Computed values

According to r2SCAN with spin–orbit coupling, Ga2ZrCl6 (P21/c) has a hole-band spin splitting of 0.00 meV, a VB spin-splitting coefficient α of 0.00 eV Å, a SOC-induced conduction-band spin splitting of 0.00 meV and a spin-splitting coefficient α for conduction electrons of 0.00 eV Å. At the r2SCAN with spin–orbit coupling level, CH6GeI3N3 (P2_1/c) shows a hole-band spin splitting of 0.00 meV, a VB spin-splitting coefficient α of 0.00 eV Å, a SOC-induced conduction-band spin splitting of 0.00 meV and a spin-splitting coefficient α for conduction electrons of 0.00 eV Å. At the r2SCAN with spin–orbit coupling level, C15H10N4 (P-1) shows a hole-band spin splitting of 0.00 meV, a VB spin-splitting coefficient α of 0.00 eV Å, a SOC-induced conduction-band spin splitting of 0.00 meV and a spin-splitting coefficient α for conduction electrons of 0.00 eV Å. According to r2SCAN with spin–orbit coupling, Zn2SiO4-III (Pnma) has a hole-band spin splitting of 0.00 meV, a VB spin-splitting coefficient α of 0.00 eV Å, a SOC-induced conduction-band spin splitting of 0.00 meV and a spin-splitting coefficient α for conduction electrons of 0.00 eV Å.